DFT results

With LDA, we obtain for CsKBiF6 in #156 (remark: doubtful: it includes the strain energy of another functional's geometry) a mixing enthalpy with respect to P-3m1 Cs2BiF6 and P-3m1 K2BiF6 of 10.79 meV atom⁻¹.
With r2SCAN, we obtain for Hf4RuIr3 in #139 an imaginary part of the interband dielectric function at 3 eV of 12 and an imaginary part of the interband dielectric function at 5 eV of 13.
With HSE06, we obtain for CoNb3S6 in #182 a computed VBM–CBM gap of 0.0 eV. Measurements on it find a band gap of 0 eV (metallic, no gap).
Calculations on N on O's site next to Sn on Ga's site in β-Ga2O3 in C2/m with r2SCAN yield a (+2/+1) double donor level above the valence band of 0.08 eV and a (+1/0) donor level above the valence band of 0.97 eV.
Calculations on cubic titanium carbide (-1.5% [001] uniaxial strain) with HSE06 yield a computed VBM–CBM gap of 0.0 eV.
With r2SCAN, we obtain for Ca4CdO5 in #12 a compression modulus of 122 GPa.
With r2SCAN, we obtain for a complex of a lanthanum vacancy and germanium substituting for lanthanum (V(La)–Ge(La)) in A-type lanthanum oxide (remark: the host may rearrange around Ge_La–v_La(0); Ge_La–v_La can rearrange into a lower defect; the host may rearrange around v_La(-1)) an E_b ((Ge(La)–V(La))[0] from Ge(La)[+1] + V(La)[-1], positive if bound) of 0.58 eV.
With r2SCAN+rVV10, we obtain for monolayer BiOI on Mg(10-10) a work of separation without relaxation of 0.345 J m-2, a vertical separation d_z at the interface of 2.987 angstrom, a work function Φ of the contact of 3.642 eV and a vacuum level shift on adding the 2D layer of 0.412 eV.
Calculations on Ba2AgAu6Ga in #166 with r2SCAN yield a plasma frequency of 3.93 eV, a Fermi velocity v_F (rms) of 6.06 ×10⁵ m/s, a resistivity–mean free path product (ρλ) of 20.5 ×10⁻¹⁶ Ω m², a lowest plasma frequency ω_p of 2.68 eV, a highest plasma frequency ω_p in any direction of 4.42 eV and a resistivity scaling figure of merit ρλ for the best axis of 16.5 ×10⁻¹⁶ Ω m².
Calculations on a rock-salt LiH (100)/hexagonal PrBr3 (10-11) junction with r2SCAN+rVV10 yield a W_sep of 0.15 J m-2, a smallest cross-interface atomic separation of 2.89 angstrom and an interfacial dipole of 0.05 eV.
Calculations on amorphous Ge32Te68 with HSE06 (remark: a learned potential made the glass) yield a computed bandgap without tail states of 1.228 eV.
Calculations on In2PbZrO6 in #146 with GW (G₀W₀@r2SCAN) yield a computed VBM–CBM gap of 3.8 eV.
Calculations on interstitial H in NbSe2Cl2 in P-1 with HSE06 yield a (+1/0) donor level above the valence band of 0.48 eV, a (+1/0) donor level below the conduction band of 1.39 eV, a (0/-1) acceptor level above the valence band of 0.83 eV and a (0/-1) acceptor level below the conduction band of 1.04 eV.
With r2SCAN+rVV10, we obtain for C3H8BrNPd in #14 an electron effective mass at 2° from [10−1] of 0.55 m_0, an effective electron mass in the b direction of 2.8 m_0 and an electron effective mass m* along a direction tilted 20° from the reciprocal axis a* of 14 m_0.
With r2SCAN+U, we obtain for Ba2MnTiO6 in #166 (temp. 600 K) a phonon frequency at which cumulative κ_lat reaches 50% of the total of 63 1/cm and a phonon frequency at which cumulative κ_lat reaches 90% of the total of 278 1/cm.
Calculations on Y2ZnSnGe in #59 with r2SCAN yield a ρλ along the worst axis of 54.6 ×10⁻¹⁶ Ω m².
Calculations on interstitial H in Cu3PSe4 in I-42m (in the growth that favours it most) with r2SCAN with HSE06 band edges yield a defect formation energy at mid-gap of 1.71 eV.
Calculations on Sc4Bi3Se in #187 (spin-orbit: if heavy) with Ziman's formula (on r2SCAN's electron-phonon coupling, with PBEsol's spin-orbit correction) yield a temperature coefficient of the phonon-limited resistivity at 300 K (r2SCAN, with any spin-orbit correction) of 0.365 % per K.
With r2SCAN, we obtain for Sr2CaPt4Sn3 in #115 a density of states at the Fermi level with spin-orbit coupling of 0.51 per eV per atom.
With r2SCAN+rVV10 shifted to the HSE06 gap, we obtain for CeCdBr6 in C2/m a RI (long-wavelength limit) of 2.10, an ion-clamped dielectric constant of 4.40, an index of refraction at 589 nm of 2.32, an optical birefringence (λ → ∞) of 0.098, a birefringence at a wavelength of 589 nm of 0.171 and a direct absorption onset at α = 1 μm⁻¹ of 2.47 eV.
With r2SCAN with HSE06 band edges, we obtain for lithium at an interstitial site (Li(i)) in Nb9O21(PO4) in #82 (remark: further charges may be stable; By its imaginary polar vibration the perfect crystal would distort at 0 K, and these numbers are for the undistorted form) a N_unpaired (q = +1) of 0.00 and a N_unpaired (q = 0) of 1.
Calculations on La4As3 in #220 with r2SCAN+rVV10 yield a computed VBM–CBM gap of 0.0 eV. In experiments on it, the band gap is 0 eV (anti-Th3P4 type, a metal, no gap).
With r2SCAN+rVV10 shifted to the HSE06 gap, we obtain for Cs4NdPm3Se8 in #166 (remark: 4f levels left out) a computed absorption onset relative to the band gap of 0.53 eV, a direct absorption onset at α = 10 μm⁻¹ of 3.20 eV, an α_direct at λ = 589 nm of 0.00 per μm and an ideal PCE at 0.5 μm absorber thickness (direct transitions only) of 3.0 %.
Calculations on Fe6Co in #12 with r2SCAN yield a mean Fe Bader volume of 11.5 Å3 and a mean Co Bader volume of 11.9 Å3.
With HSE06+BSE, we obtain for Cs3AlF6 (cesium hexafluoroaluminate) in #139 a lowest direct exciton binding energy of 1.104 eV, a 589 nm reflectivity of 4.717 % and an index of refraction at 589 nm of 1.555.
With r2SCAN+rVV10, we obtain for C12H10CuN2O8 in P-1 an electron occupation of the 2p subshell per nitrogen atom of 3.5, a mean energy of the filled nitrogen 2p states measured from the valence band edge of -5.09 eV, an electron occupation of the 1s subshell per hydrogen atom of 0.5, a mean energy of the filled hydrogen 1s states measured from the valence band edge of -7.06 eV, an electron occupation of the 3d subshell per copper atom of 9.2 and a mean energy of the filled copper 3d states measured from the valence band edge of -2.20 eV.
With r2SCAN+rVV10 shifted to the HSE06 gap, we obtain for K3In3SnBr8 in #166 a RI (long-wavelength limit) of 1.96, an ion-clamped dielectric constant of 3.84, an index of refraction at 589 nm of 2.05, an optical birefringence (λ → ∞) of 0.011, a birefringence at a wavelength of 589 nm of 0.012 and an Abbe coefficient of 14.
Calculations on Mg2Co3CrS8 in #166 with r2SCAN yield a shear modulus of elasticity of 42.3 GPa, a Young's modulus of 111 GPa, a Poisson's ratio of 0.31, a density of 3.69 g/cm3, an inverse volume compressibility of 100 GPa and a universal elastic anisotropy index of 0.71.
Calculations on P42/ncm AuI(001) on Pnma SrCaGe(100) with r2SCAN+rVV10 yield a W_sep of 1.12 J m-2, a smallest cross-interface atomic separation of 2.79 angstrom and an interfacial dipole of 2.76 eV.
With PBEsol, we obtain for RhNiCu3Al5 in #99 a DOS within ~0.2 eV of E_F of 0.311 states/eV per atom.
Calculations on Fr2LiAmBr6 in #225 with r2SCAN+rVV10 yield a m_e* of 4.30 m_0.
Calculations on the LaYAg2Sn2(10-10) surface in #156 (top layer AgSn, then LaY) with r2SCAN yield an E_vac − E_F of 4.3 eV.